Calculated properties

| crystal | symmetry | functional | remark | result |
|---|---|---|---|---|
| CuRbS | Cmcm | r2SCAN+rVV10 | - | total spin moment 0.00 μB/formula unit |
| Fe$_{4}$MnO$_{7}$ | C2/c | PBE+U | - | magnetic moment 0.00 μB per formula unit |
| rocksalt scandium nitride | - | HSE06 | - | total magnetic moment per formula unit 0.00 μB |
| NpO2 | Fm-3m | PBEsol+SOC | - | total magnetic moment per formula unit 2.67 μB |
| Ge$_{2}$Ni$_{2}$PdTi | P4mm | MN15-L | another spin order may be lower | magnetic moment 1.64 μB/formula unit |
| sodium hexafluorophosphate (NaPF$_{6}$) | Fm$\bar{3}$m | PBE | - | net moment 0.00 μB per formula unit |
| ThFe4Si | P3m1 | r²SCAN | - | net moment 0.00 μB/formula unit |
| KMgSb | P6$_{3}$/mmc | r2SCAN+rVV10 | - | net moment per formula unit 0.00 μB |
| LaB3O6 | Cc | HSE06 | - | net magnetic moment 0.00 μB/formula unit |
| titanium(IV) carbonate (Ti(CO$_{3}$)$_{2}$) | P2$_{1}$/c | r2SCAN+rVV10 | - | total spin moment 0.00 μB per formula unit |
| Pt$_{2}$Ta$_{5}$V | P$\bar{4}$m2 | LAK | - | net magnetic moment per formula unit 0.84 μB |
| Ni$_{3}$Pd | I4/mmm | HSE06 | doubtful: the run may have ended in a false, metastable or unconverged electronic or spin state | net moment 2.91 μB per formula unit |
| GeMgNa$_{2}$O$_{4}$ | C222$_{1}$ | r²SCAN | - | magnetic moment 0.00 μB/formula unit |
| GeLi | R$\bar{3}$m | r²SCAN | - | total magnetic moment per formula unit 0.00 μB |
| O$_{7}$P$_{2}$V | P2$_{1}$/m | PBE | - | magnetic moment per formula unit 1.0 μB |
| 3C-silicon carbide | F$\bar{4}$3m | r²SCAN | - | magnetic moment per formula unit 0.00 μB |
| Ge$_{2}$Mn$_{2}$SSe$_{2}$Te | Pm | rVV10 | not the ground state | magnetic moment per formula unit 9.74 μB |
| lithium hexafluoroferrate (Li$_{3}$FeF$_{6}$) | R3 | r2SCAN+U | the magnetic order is undecided | net moment 0.00 μB per formula unit |
| MoTaTcTe$_{6}$ | P1 | r2SCAN+rVV10 | - | total magnetic moment per formula unit 0.00 μB |
| Co$_{2}$SnTeTi$_{2}$ | P$\bar{4}$m2 | r2SCAN+rVV10 | - | total spin moment 0.00 μB per formula unit |
| Pd$_{3}$Th | P6$_{3}$/mmc | r²SCAN | - | total spin moment 0.00 μB per formula unit |
| trogtalite (cobalt diselenide) | - | r²SCAN | - | net magnetic moment per formula unit 1.00 μB |
| Ba2MoF8 | C2/m | r2SCAN+U | - | total spin moment per formula unit 2.00 μB |
| Bi$_{2}$EuNa$_{3}$S$_{6}$ | C2/m | BEEF-vdW | another spin order may be lower | magnetic moment per formula unit 6.02 μB |
| Ta3C2 | P-3m1 | r²SCAN | - | total spin moment 0.00 μB per formula unit |
| MnP-type cobalt monophosphide | - | r²SCAN | - | net magnetic moment 0.29 μB per formula unit |
| Co$_{5}$Ni$_{3}$Pt$_{7}$ | Cmmm | r²SCAN | - | magnetic moment 15.83 μB per formula unit |
| ZnInSbTe | Pmn21 | r2SCAN+rVV10 | - | total magnetic moment 0.00 μB per formula unit |
| Co$_{4}$FeNi$_{7}$ | P$\bar{1}$ | r²SCAN | - | total spin moment 15.31 μB per formula unit |
| GaSc$_{2}$Se$_{4}$Si | P$\bar{3}$m1 | HSE06 | - | net moment 0.00 μB per formula unit |
| CuLuMg$_{2}$O$_{16}$W$_{4}$ | P2/c | HSE06 | - | magnetic moment 0.00 μB per formula unit |
| C$_{2}$KLi$_{2}$NaO$_{6}$ | P$\bar{3}$ | r2SCAN+rVV10 | - | net magnetic moment 0.00 μB/formula unit |